Task: estimate the r2SCAN with HSE06 band edges result for the F_Se defect in Mg2OSe (Pmmn) (under the most favorable growth conditions for the defect).
Answer: formation energy ΔEf with the Fermi level at the center of the bandgap 0.58 eV

Q: What does r2SCAN with HSE06 band edges give for the O_i defect in zircon-type VScO4 (under the most favorable growth conditions for the defect)?
A: The formation energy ΔEf with the Fermi level at the center of the bandgap is 2.69 eV.

Q: What does r2SCAN+rVV10 with HSE06 band edges give for O vacancy in WO(P2O7) (C2/m) (site 8j at 0.11 0.26 0.11, in the growth that favours it most) (remark: further charges may be stable)?
A: The formation energy ΔEf with the Fermi level at the center of the bandgap is -0.65 eV.

Task: estimate the r2SCAN with HSE06 band edges result for the Ga_Sc defect in GaScMgO4 (Imma) (under the most favorable growth conditions for the defect).
Answer: formation energy ΔEf with the Fermi level at the center of the bandgap -0.10 eV

Q: What does r2SCAN with HSE06 band edges give for the Cl_O defect in MgTi2O10P2 (P21/c) (Wyckoff 4e, fractional coordinates (0.23, 0.16, 1.0), defect formation energy minimized over allowed chemical potentials) (remark: further charges may be stable)?
A: The formation energy ΔEf with the Fermi level at the center of the bandgap is -0.45 eV.

Task: estimate the r2SCAN+rVV10 with HSE06 band edges result for the Fe_In defect in chalcopyrite In0.5Al0.5As (under the most favorable growth conditions for the defect).
Answer: formation energy ΔEf with the Fermi level at the center of the bandgap 1.11 eV

Q: What does r2SCAN+rVV10 with HSE06 band edges give for Te on Se's site in Zn3TeSe2 (Cc) (site 4a at 0.39 0.25 0.63, in the growth that favours it most)?
A: The formation energy ΔEf with the Fermi level at the center of the bandgap is 0.00 eV.

Task: estimate the r2SCAN with HSE06 band edges result for the V_Cu defect in Nb13CuO33 (C2/m) (under the most favorable growth conditions for the defect) (remark: further charges may be stable; By its imaginary polar vibration the perfect crystal would distort at 0 K, and these numbers are for the undistorted form).
Answer: formation energy ΔEf with the Fermi level at the center of the bandgap 0.27 eV

Task: estimate the r2SCAN+rVV10 with HSE06 band edges result for the As_Si defect in SiSe2 (P21/c) (Wyckoff 4e, fractional coordinates (0.34, 0.15, 0.72), defect formation energy minimized over allowed chemical potentials).
Answer: formation energy ΔEf with the Fermi level at the center of the bandgap 0.61 eV

Q: What does r2SCAN with HSE06 band edges give for the La_Zn defect in ZnO (under the most favorable growth conditions for the defect) (remark: further charges may be stable)?
A: The formation energy ΔEf with the Fermi level at the center of the bandgap is -0.05 eV.

Task: estimate the r2SCAN with HSE06 band edges result for the Al_Si defect in defect zincblende Si3P4 (under the most favorable growth conditions for the defect).
Answer: formation energy ΔEf with the Fermi level at the center of the bandgap 0.92 eV

Task: estimate the r2SCAN with HSE06 band edges result for the Li_Cd defect in Cd3As2O8 (P21/c) (Wyckoff 4e, fractional coordinates (0.36, 0.69, 0.63), defect formation energy minimized over allowed chemical potentials) (remark: further charges may be stable).
Answer: formation energy ΔEf with the Fermi level at the center of the bandgap 1.45 eV

Q: What does r2SCAN+rVV10 with HSE06 band edges give for the Te_Bi defect in Bi2MgBa2 (Cmc21) (Wyckoff position 4a at (0, 0.44, 0.79), chemical potentials most favourable to the defect) (remark: further charges may be stable)?
A: The formation energy ΔEf with the Fermi level at the center of the bandgap is 0.40 eV.

Task: estimate the r2SCAN with HSE06 band edges result for the Si_N defect in orthorhombic CaSiN2 (8c position, (x, y, z) = (0.15, 0.72, 0.04), growth chemical potentials minimizing the defect's E_form) (remark: further charges may be stable).
Answer: formation energy ΔEf with the Fermi level at the center of the bandgap 4.26 eV

Q: What does r2SCAN with HSE06 band edges give for the V_Ca defect in Al2CaO4 (P21/m) (under the most favorable growth conditions for the defect)?
A: The formation energy ΔEf with the Fermi level at the center of the bandgap is -0.24 eV.

Q: What does r2SCAN with HSE06 band edges give for the Sr_i defect in AlSrF5 (P21/c) (under the most favorable growth conditions for the defect) (remark: further charges may be stable)?
A: The formation energy ΔEf with the Fermi level at the center of the bandgap is -0.86 eV.